Within vdW-DF2, neutral interstitial N in monoclinic N1 Ti1 Zr1 in C2/m (36-atom cell) is found to have a density of states within about 0.4 eV of the Fermi level of 0.654 states/eV per atom.

A C dopant on a N site in cubic Ga2 N1 Ti3 in P4132 (1 in 4) was studied in BEEF-vdW, where its density of states within about 0.4 eV of the Fermi level equals 0.784 states/eV per atom.